Simulation summary

In₆Rh₅Ni (P2/m) by r2SCAN => In 5p electron count per atom (filled states) 2.0, occupied In 5p band center relative to the Fermi level -4.19 eV